Simulation summary

formula  symmetry  method  remark  result
K3B6O10Br  R3m, rhombohedral  r²SCAN+D4  -  cell volume (hexagonal axes, 60 atoms) 777.0 Å³; volume per atom 12.95 Å³
Zr2CrZn  P4/mmm, tetragonal  r²SCAN+rVV10  -  cell volume (4 atoms) 70.05 Å³
lead bromide chloride  Imma, orthorhombic  r²SCAN+rVV10  -  cell volume (48 atoms) 1465 Å³
SnZnTe2  P3m1  PET-MAD-S 1.6+D3(BJ) (machine-learned potential)  -  cell volume 263.3 Å³; number of formula units Z 2
LiZn3  P63/mmc  GGA-PBE  -  cell volume (8 atoms) 115.2 Å³; volume per atom 14.40 Å³
KMgInSb2  P2/m, monoclinic  HSEsol  -  cell volume (10 atoms) 322.8 Å³
TaNbO5  Pmc21  SevenNet-0+D3(BJ) (machine-learned potential)  doubtful: it relaxed to a cell whose proportions differ from the given one's by over 8%  cell volume (Z = 2) 234.8 Å³; volume per atom 16.77 Å³
ScIn3O4Cl2Br2  Fmm2, orthorhombic  HSE06+D3(BJ)  -  cell volume (Z = 4) 942.0 Å³
Al8AsP3Sb4  R-3m, rhombohedral  PET-MAD-S 1.6 (machine-learned potential)  -  cell volume (hexagonal axes) 956.5 Å³; number of formula units Z 3
Ba2CrSnO6  I4/mmm, tetragonal  r²SCAN+U  -  cell volume (Z = 2) 261.6 Å³
Nb6Mo5Pt  Immm, orthorhombic  PET-OMat-S (machine-learned potential)  -  cell volume (Z = 2) 406.2 Å³
CdAlSbTe  R3m, rhombohedral  r²SCAN+rVV10  -  cell volume (hexagonal axes) 380.4 Å³; number of atoms in the cell 12; volume per atom 31.70 Å³